We ran r2SCAN meta-GGA on Sc2ZnO4 spinel and found that its zinc 3d occupation number per atom is 10, its mean energy of the filled zinc 3d states measured from the valence band edge is -4.11 eV, its scandium 3d occupation number per atom is 1.2, its mean energy of the filled scandium 3d states measured from the valence band edge is -2.29 eV, its oxygen 2p occupation number per atom is 5.1 and its mean energy of the filled oxygen 2p states measured from the valence band edge is -1.89 eV.
When FePa(PO4)2 (space group P-1) is calculated with r2SCAN+U, the iron 3d occupation number per atom is 6.1, the mean energy of the filled iron 3d states measured from the valence band edge is -4.22 eV, the protactinium 6d occupation number per atom is 1.3, the mean energy of the filled protactinium 6d states measured from the valence band edge is -6.27 eV, the protactinium 5f occupation number per atom is 1.7 and the mean energy of the filled protactinium 5f states measured from the valence band edge is -1.71 eV.
When Zn5Rh4Mn (space group C2/m) is calculated with r2SCAN meta-GGA, the manganese 3d occupation number per atom is 5.5, the occupied Mn 3d band centre relative to EF is -2.90 eV, the rhodium 4d occupation number per atom is 8.8, the occupied Rh 4d band centre relative to EF is -2.30 eV, the zinc 3d occupation number per atom is 10 and the occupied Zn 3d band centre relative to EF is -7.22 eV.
When Ir3Zn (space group I4/mmm) is calculated with r2SCAN meta-GGA, the iridium 5d occupation number per atom is 8.0, the occupied Ir 5d band centre relative to EF is -3.34 eV, the zinc 3d occupation number per atom is 9.9 and the occupied Zn 3d band centre relative to EF is -7.36 eV.
We ran r2SCAN meta-GGA on MgCoIn2 (space group Cmcm) and found that its cobalt 3d occupation number per atom is 8.0, its occupied Co 3d band centre relative to EF is -1.74 eV, its indium 5s occupation number per atom is 1.2, its occupied In 5s band centre relative to EF is -5.62 eV, its indium 5p occupation number per atom is 2.5 and its occupied In 5p band centre relative to EF is -3.26 eV.
When ScTiCu4 (space group P4/mmm) is calculated with r2SCAN meta-GGA, the scandium 3d occupation number per atom is 2.1, the occupied Sc 3d band centre relative to EF is -2.25 eV, the titanium 3d occupation number per atom is 3.0, the occupied Ti 3d band centre relative to EF is -2.00 eV, the copper 3d occupation number per atom is 9.7 and the occupied Cu 3d band centre relative to EF is -3.46 eV.
When MgSc2N (space group Cmcm) is calculated with r2SCAN meta-GGA, the scandium 3d occupation number per atom is 1.8, the occupied Sc 3d band centre relative to EF is -2.04 eV, the nitrogen 2p occupation number per atom is 4.2 and the occupied N 2p band centre relative to EF is -4.15 eV.
When La8Ni2Rh (space group C2/m) is calculated with r2SCAN meta-GGA, the nickel 3d occupation number per atom is 8.8 and the occupied Ni 3d band centre relative to EF is -2.04 eV.
When PdYBa2O6 (space group Fm-3m) is calculated with r2SCAN meta-GGA, the oxygen 2p occupation number per atom is 5.0 and the occupied O 2p band centre relative to EF is -1.84 eV.
When RuAsPo (space group P21/c) is calculated with r2SCAN meta-GGA, the polonium 6p occupation number per atom is 3.9 and the mean energy of the filled polonium 6p states measured from the valence band edge is -3.16 eV.
We ran r2SCAN meta-GGA on α-PbO2-type MgF2 and found that its fluorine 2p occupation number per atom is 5.8 and its mean energy of the filled fluorine 2p states measured from the valence band edge is -1.42 eV.
We ran r2SCAN+rVV10 on Hf2PbNa2Te6 (space group C2/m) and found that its lead 6s occupation number per atom is 1.9, its mean energy of the filled lead 6s states measured from the valence band edge is -7.26 eV, its lead 6p occupation number per atom is 1.8, its hafnium 5d occupation number per atom is 2.7, its tellurium 5s occupation number per atom is 1.8 and its mean energy of the filled tellurium 5s states measured from the valence band edge is -10.64 eV.
When Ga2MnTeO8 (space group Cmmm) is calculated with r2SCAN+U, the tellurium 5s occupation number per atom is 0.7, the mean energy of the filled tellurium 5s states measured from the valence band edge is -10.28 eV, the tellurium 5p occupation number per atom is 1.2, the mean energy of the filled tellurium 5p states measured from the valence band edge is -6.20 eV, the oxygen 2p occupation number per atom is 4.9 and the mean energy of the filled oxygen 2p states measured from the valence band edge is -3.08 eV.
We ran r2SCAN+U on PuGeF6 (space group R-3m) and found that its germanium 4p occupation number per atom is 0.7, its mean energy of the filled germanium 4p states measured from the valence band edge is -5.40 eV, its fluorine 2p occupation number per atom is 5.5 and its mean energy of the filled fluorine 2p states measured from the valence band edge is -4.16 eV.
When As2Se3 (space group Pnma) is calculated with r2SCAN+rVV10, the arsenic 4s occupation number per atom is 1.9, the mean energy of the filled arsenic 4s states measured from the valence band edge is -10.28 eV, the arsenic 4p occupation number per atom is 2.8, the selenium 4p occupation number per atom is 4.3 and the mean energy of the filled selenium 4p states measured from the valence band edge is -2.64 eV.
We ran r2SCAN meta-GGA on Co7Ge4 (space group P-6m2) and found that its cobalt 3d occupation number per atom is 7.9, its occupied Co 3d band centre relative to EF is -2.18 eV, its germanium 4s occupation number per atom is 1.5, its occupied Ge 4s band centre relative to EF is -9.64 eV, its germanium 4p occupation number per atom is 3.1 and its occupied Ge 4p band centre relative to EF is -4.33 eV.